Calculated properties

Compound	Symmetry	Functional	Result
Pd2GeAs	Pmc2_1, no. 26	r²SCAN	convex hull distance ΔE_hull 82 meV per atom; cohesive energy (E_coh) 4.09 eV per atom; electronic density of states at the Fermi level N(EF) 0.43 per eV per atom; γ_band 4.04 mJ/(mol K²); mass per unit volume 8.97 g cm⁻³
MoPd6Pt2	C2/m, no. 12	r²SCAN	convex hull distance ΔE_hull 0.0 meV per atom; cohesive energy (E_coh) 4.76 eV per atom; electronic density of states at the Fermi level N(EF) 0.77 per eV per atom; γ_band 16.38 mJ/(mol K²); mass per unit volume 13.88 g cm⁻³; ΔEf with SOC -0.138 eV per atom
MnSeAt	Pmmn, no. 59	r2SCAN+rVV10	convex hull distance ΔE_hull 46 meV per atom; electronic density of states at the Fermi level N(EF) 0.57 per eV per atom; γ_band 4.02 mJ/(mol K²); mass per unit volume 6.54 g cm⁻³; ΔEf with SOC -0.561 eV per atom
ZrRhPdPt	Pmmm, no. 47	r²SCAN	convex hull distance ΔE_hull 18 meV per atom; cohesive energy (E_coh) 6.14 eV per atom; electronic density of states at the Fermi level N(EF) 0.82 per eV per atom; γ_band 7.72 mJ/(mol K²); mass per unit volume 13.05 g cm⁻³; ΔEf with SOC -0.905 eV per atom
MnTa2Te6	C2/m, no. 12	r2SCAN+rVV10	convex hull distance ΔE_hull 21 meV per atom; cohesive energy (E_coh) 4.31 eV per atom; electronic density of states at the Fermi level N(EF) 0.41 per eV per atom; γ_band 8.64 mJ/(mol K²); mass per unit volume 8.17 g cm⁻³; ΔEf with SOC -0.405 eV per atom
CaCo2Si2	I4/mmm, no. 139	r²SCAN	convex hull distance ΔE_hull 0.0 meV per atom; cohesive energy (E_coh) 4.72 eV per atom; electronic density of states at the Fermi level N(EF) 0.32 per eV per atom; γ_band 3.80 mJ/(mol K²); mass per unit volume 4.81 g cm⁻³
Hf3AuN	Cmcm, no. 63	r²SCAN	convex hull distance ΔE_hull 0.0 meV per atom; cohesive energy (E_coh) 6.58 eV per atom; electronic density of states at the Fermi level N(EF) 0.53 per eV per atom; γ_band 6.25 mJ/(mol K²); mass per unit volume 14.72 g cm⁻³; ΔEf with SOC -1.144 eV per atom
Pd2AgGa6	C2/m, no. 12	r²SCAN	convex hull distance ΔE_hull 91 meV per atom; cohesive energy (E_coh) 3.34 eV per atom; electronic density of states at the Fermi level N(EF) 0.31 per eV per atom; γ_band 6.66 mJ/(mol K²); mass per unit volume 8.12 g cm⁻³